Computed values

r2SCAN with HSE06 band edges run on monoclinic YTa₃O₉ (space group P2₁/m), oxygen vacancy, crystallographic site 2e, x/a = 0.1, y/b = 0.25, z/c = 0.98 (remark: further charges may be stable; By its imaginary polar vibration the perfect crystal would distort at 0 K, and these numbers are for the undistorted form) finished: ZPL (h⁺ capture at q = +1) = 4.74 eV, structural relaxation energy after a defect of charge +1 captures a hole = 0.71 eV, mean energy of the phonons coupled to hole capture by a centre of charge +1 = 86 meV, lower bound on the HR factor for hole capture at charge +1 = 8.3, classical activation barrier to radiationless hole capture at a centre of charge +1 = 5.69 eV, emission peak energy for radiative hole capture in charge state +1 = 4.03 eV
r2SCAN with HSE06 band edges run on rhombohedral LaAlO3 (space group R-3c), Zr on La's site finished: ZPL (h⁺ capture at q = 0) = 4.45 eV
r2SCAN with HSE06 band edges run on ReO3-type ScF₃, scandium-site aluminum finished: zero-phonon line (ZPL) for electron capture at q = +1 = 6.65 eV, lattice reorganization energy λ (e⁻ capture, initial q = +1) = 2.79 eV, average phonon energy for electron capture in charge state +1 = 55 meV, lower limit on the Huang–Rhys factor for electron capture by a center of charge +1 = 50.6, classical nonradiative multiphonon (NMP) barrier for electron capture in charge state +1 = 1.33 eV, peak emission energy Eem for electron capture at charge +1 (if radiative) = 3.86 eV
r2SCAN with HSE06 band edges run on orthorhombic ScVO₄ (space group Cmcm), scandium-site zirconium (remark: further charges may be stable) finished: ZPL (h⁺ capture at q = 0) = 3.74 eV, structural relaxation energy after a defect of charge 0 captures a hole = 0.98 eV, mean energy of the phonons coupled to hole capture by a centre of charge 0 = 94 meV, lower bound on the HR factor for hole capture at charge 0 = 10.5, classical activation barrier to radiationless hole capture at a centre of charge 0 = 1.93 eV, emission peak energy for radiative hole capture in charge state 0 = 2.75 eV